1. Bi$_{4}$GeS$_{7}$ (space group No. 8): r²SCAN refractive indices for light polarised (at θ = 13° from z and φ = 0° from x) 3.351, refractive indices for light polarised (at θ = 77° from z and φ = 180° from x) 3.835, refractive indices for light polarised (along b) 4.062
2. Na(H$_{3}$PO$_{4}$)(HSO$_{4}$) (space group No. 4): r²SCAN refractive indices for light polarised (at θ = 29° from z and φ = 0° from x) 1.480, refractive indices for light polarised (along b) 1.525, refractive indices for light polarised (at θ = 61° from z and φ = 180° from x) 1.528
3. Sr2MgZrS5 (space group Cmc21): r²SCAN refractive indices for light polarised (along a) 2.457, refractive indices for light polarised (along b) 2.408, refractive indices for light polarised (along c) 2.229
4. AuBrF6 (space group P21): r²SCAN refractive indices for light polarised (at θ = 58° from z and φ = 180° from x) 1.494, refractive indices for light polarised (at θ = 32° from z and φ = 0° from x) 1.681, refractive indices for light polarised (along b) 1.851
5. MoTeSe (space group R3m): r²SCAN and r²SCAN+rVV10 refractive indices for light polarised (across c) 4.236, refractive indices for light polarised (along c) 2.801
6. CaAu2F8 (space group I422): r²SCAN refractive indices for light polarised (across c) 1.577, refractive indices for light polarised (along c) 1.633
7. BaNiTeO$_{6}$ (space group No. 149): r²SCAN and r²SCAN+U refractive indices for light polarised (across c) 2.313, refractive indices for light polarised (along c) 1.861
8. SnHPO3 (space group Cc): r²SCAN and r²SCAN+rVV10 refractive indices for light polarised (at θ = 32° from z and φ = 0° from x) 1.831, refractive indices for light polarised (along b) 1.882, refractive indices for light polarised (at θ = 58° from z and φ = 180° from x) 1.892
9. CaZnSiO$_{4}$·H$_{2}$O (space group No. 9): r²SCAN refractive indices for light polarised (at θ = 86° from z and φ = 0° from x) 1.687, refractive indices for light polarised (at θ = 4° from z and φ = 180° from x) 1.691, refractive indices for light polarised (along b) 1.692; vs experimental value: refractive index 1.667 (clinohedrite, at 589 nm, single value for biaxial crystal)
10. Ba$_{8}$Bi$_{4}$O$_{17}$ (space group No. 8): r²SCAN refractive indices for light polarised (at θ = 87° from z and φ = 180° from x) 2.195, refractive indices for light polarised (along b) 2.209, refractive indices for light polarised (at θ = 3° from z and φ = 0° from x) 2.298
11. PO$_{2}$F (space group No. 19): r²SCAN refractive indices for light polarised (along a) 1.549, refractive indices for light polarised (along b) 1.472, refractive indices for light polarised (along c) 1.544
12. RbCa(CO$_{3}$)F (space group No. 189): r²SCAN refractive indices for light polarised (across c) 1.565, refractive indices for light polarised (along c) 1.456